Task: estimate the r2SCAN+rVV10 result for Au4NiS3 in No. 12.
Answer: unit cell volume (Z = 4) 795.2 Å³ and volume per atom 24.85 Å³